YSeI (space group Pmmn) | r2SCAN+rVV10 | calculated smallest same-k valence-to-conduction gap with SOC 2.36 eV
Ba7Sr5W4N16 (space group No. 4) | DFT-r2SCAN | calculated smallest same-k valence-to-conduction gap with SOC 2.58 eV
RbLiThCl6 (space group No. 163) | r2SCAN+rVV10 | calculated smallest same-k valence-to-conduction gap with SOC 5.26 eV
SrAgSbS3 (space group No. 11) | DFT-r2SCAN | calculated smallest same-k valence-to-conduction gap with SOC 0.98 eV
SrAg2SnBr6 (space group R-3) | r2SCAN+rVV10 | calculated smallest same-k valence-to-conduction gap with SOC 3.04 eV
Bi2GeSe4 (space group No. 166) | r2SCAN+rVV10 | calculated smallest same-k valence-to-conduction gap with SOC 0.20 eV